{"compound": "Ba2CoVO6", "space_group": "Pmm2", "method": "PET-OMat-S (machine-learned potential)", "unit-cell volume (Z = 1) [Å³]": 133.4}
{"compound": "Hg3Zn3SeTe5", "space_group": "P3m1", "method": "PET-MAD-S 1.6 (machine-learned potential)", "unit-cell volume [Å³]": 371.5, "number of formula units Z": 1}